According to DFT (LDA), AuCu₄Ag₂In₂ in C2/m, No. 12 (remark: doubtful: the cell and its end members may not have kept one structure) has an energy relative to the composition-weighted average of AuAg₆In₂ and AuCu₆In₂ in their C2/m forms of 40.09 meV atom⁻¹.